DFT results

tetragonal La2ReO5 (I4/m) was studied in r2SCAN + spin-orbit coupling (remark: The undoped crystal's own electrons and holes change the coefficient by 10 μV/K or more up to 10¹⁹ per cm³ at 900 K, and the second set's often at heavier doping and lower temperature too. Those values hang on the gap, and on giving electrons and holes the same relaxation time. r2SCAN usually makes a gap too narrow. HSE06 gives these bands a gap of 1.98 eV), where its relaxation-time-normalized electrical conductivity of the undoped crystal at 600 K equals 0.00018 ×10¹⁸ per Ω m s and its relaxation-time-normalized electrical conductivity of the undoped crystal at 900 K equals 0.0096 ×10¹⁸ per Ω m s.
rhombohedral Y3S2 (R-3c) was studied in r2SCAN meta-GGA, where its enthalpy of formation equals -1.75 eV atom⁻¹.
rhombohedral ordered Zr0.25Ti0.75S2 (R-3m) was studied in HSE06+D3(BJ), where its computed band gap equals 0.79 eV.
orthorhombic CuGaSeS (I2_12_12_1) was studied in the Bethe-Salpeter equation for an X-ray absorption spectrum (on r2SCAN's bands), where its BSE absorption cross-section at the first S K-edge peak equals 0.26 Mb.
Fm-3m KCl(110) on P42/nmc ZrO2(100) was studied in r2SCAN+rVV10, where its work of separation equals 0.813 J m-2, its shortest interatomic distance across the interface equals 2.54 Å and its interface dipole Δ equals -0.752 eV.
Within r2SCAN with hybrid band edges, an a-P0.6Ta0.4O2.5/GaN stack (remark: a learned potential made the glass; this method failed a lab check: barrier for electrons) is found to have a conduction band offset (insulator relative to the semiconductor) of 2.383 eV.
tetragonal SrAgAlSn2 (I-4m2) was studied in r2SCAN meta-GGA, where its d_NN(Ag–Sn) equals 2.79 Å, its d_NN(Al–Sn) equals 2.79 Å and its d_NN(Sr–Sn) equals 3.62 Å.
I-42d CuInTe2(110) on I-42d ZnSnSb2(110) was studied in r2SCAN+rVV10, where its work of separation equals 1.10 J m-2, its shortest interatomic distance across the interface equals 2.53 Å and its interface dipole Δ equals -0.01 eV.
Within HISS, rhombohedral Pb3Sn2Se4Te (R3m) (remark: doubtful: the cell's symmetry or starting geometry may have kept it from a lower structure) is found to have a computed E_g^dir of 0.656 eV.
monoclinic Sn2PtS3Se3 (Cm) (+2% biaxial strain in the (001) plane) was studied in rVV10 (remark: without LO-TO splitting), where its ω_max(Γ) equals 292 cm^-1.
MgLa3Ru (Pm-3m) (+1% biaxial strain in the (001) plane) was studied in MS1, where its mean atomic volume equals 34.0 Å^3/atom.
Within r2SCAN meta-GGA, PbV4Se8 (C2/m) is found to have a plasma frequency ω_p of 0.49 eV, a Fermi velocity v_F (rms) of 0.76 ×10⁵ m/s, a ρλ of 173 ×10⁻¹⁶ Ω m², a plasma frequency along the direction where it is lowest of 0.24 eV, a largest intraband plasma frequency of 0.59 eV and a resistivity–mean free path product along the best axis of 123 ×10⁻¹⁶ Ω m².
orthorhombic Al2PAsO8 (Cmmm) was studied in DFT (PBEsol), where its enthalpy of formation equals -2.25 eV atom⁻¹.
Within HSE06 hybrid DFT, the (11-20) facet of hexagonal CaYRh4Sn2 (P-6m2) (11.1 Å film) is found to have an E_vac − E_F of 3.90 eV.
A sheet of Zr3Ti2S10 (C2/m) (1 layer) was studied in MACE-MPA-0+D3(BJ) (machine-learned potential) (remark: doubtful), where its enthalpy of formation equals -1.43 eV atom⁻¹.
Br on S's site in AuPS4 (P-1) (site 2i at 0.33 0.97 0.83) was studied in r2SCAN+rVV10 with HSE06 band edges, where its free-to-bound emission linewidth at 300 K (electron capture in charge state +1) equals 0.37 eV.
trigonal SrFeRhO6 (P312) was studied in r2SCAN+U, where its mean atomic volume equals 13.1 Å^3/atom.
MgSnP2 (I-42d) was studied in r2SCAN meta-GGA, where its elastic constant C11 equals 88.8 GPa, its elastic constant C12 equals 48.7 GPa, its elastic constant C13 equals 51.4 GPa, its elastic constant C33 equals 85.5 GPa, its elastic constant C44 equals 41.5 GPa and its elastic constant C66 equals 37.7 GPa.
tetragonal ordered Ba0.75Ca0.25F2 (I4/mmm) (at 300 K) was studied in r2SCAN meta-GGA, where its phonon frequency below which 50% of the heat is carried equals 40 cm^-1 and its phonon frequency below which 90% of the heat is carried equals 108 cm^-1.
an Al0.1875Ga0.8125Sb/In0.6875Al0.125Ga0.1875As heterostructure, (001) orientation, at the in-plane lattice constant of AlAs0.125Sb0.875 was studied in HSE06 + spin-orbit coupling, where its conduction band offset ΔE_c (positive if lower in the first layer) equals -0.859 eV, its valence band offset ΔE_v (positive if lower in the second layer) equals 0.468 eV, its computed energy gap of the first layer equals 0.805 eV and its computed energy gap of the second layer equals 0.414 eV.
Within r2SCANh, Cu2HgSiS4 (Pmn21) is found to have a computed band gap of 1.45 eV.
Within r2SCAN+rVV10, tetragonal MoO(PO4) (P4/n) is found to have an enthalpy of formation of -2.27 eV atom⁻¹.
Within r2SCAN meta-GGA, monoclinic EuTc(PO4)2 (C2/m) is found to have a Eu 5d PDOS at E_F (states/eV/Eu atom) of 0.007, a Eu 4f PDOS at E_F (states/eV/Eu atom) of 2.49, a Tc 4d PDOS at E_F (states/eV/Tc atom) of 0.76, a P 3p PDOS at E_F (states/eV/P atom) of 0.007 and an O 2p PDOS at E_F (states/eV/O atom) of 0.013.
Within r2SCAN meta-GGA, orthorhombic Ba3Pt2Zn (Pnma) is found to have an enthalpy of formation of -0.70 eV atom⁻¹.
The (0 1 2) facet of monoclinic K2TeBr6 was studied in r2SCAN+rVV10, where its surface energy γ equals 0.22 J m-2.
Within r2SCAN + spin-orbit coupling, triclinic C14H12Br2N8O4Pd (P-1) is found to have a spin-splitting energy ΔE (VB) of 0.00 meV, a coefficient α of the SOC-induced valence-band spin splitting of 0.00 eV Å, a conduction-electron spin splitting of 0.00 meV and a SOC-induced spin-splitting parameter α (conduction band) of 0.00 eV Å.
Within PBEsol+DMFT, cubic RbTlRuF6 (F-43m) (on the lattice of KTlRuF6) is found to have a largest local d moment surviving at long times in the paramagnet of 1.847 μ_B and a maximum equal-time d-shell moment of 2.079 μ_B.
Within r2SCAN+rVV10, Fd-3m HfW2(111) on I4/mmm MoSi2(110) is found to have a work of separation of 4.90 J m-2, a shortest interatomic distance across the interface of 2.61 Å and a work function difference (film minus the substrate) of 1.12 eV.
Within r2SCAN meta-GGA, BaAu2GaGe (P4/nmm) is found to have a D(E_F) of 0.47 per eV per atom.
orthorhombic La2O2(O2) (Amm2) was studied in r2SCAN meta-GGA, where its position of the strongest Raman peak equals 312 cm^-1, its percentage of the total Raman spectral area in the strongest line equals 31, its scattering efficiency of the strongest Raman-active phonon equals 160 ×10⁻⁹ per cm per sr, its differential Raman cross section per unit volume summed over all lines equals 510 ×10⁻⁹ per cm per sr and its mean optical dielectric constant equals 4.09.
hexagonal Na2Ba2BiSb (P-6m2) was studied in r2SCAN+rVV10, where its in-plane (ab) hole effective mass equals 0.45 m0 and its c-axis hole mass m_h,c equals 0.11 m0.
Within r2SCAN meta-GGA, orthorhombic LaFe6Al6 (Immm) is found to have a total magnetic moment per atom of 1.00 μB/atom.